Q: What does PET-OMat-S (machine-learned potential) give for ordered Sc0.8Ga0.2N (No. 87)?
A: The cell volume V (20 atoms) is 225.1 Å³.

Q: What does DFT (r2SCAN) give for ReSiB (No. 107)?
A: The volume of the unit cell (Z = 2) is 65.58 Å³.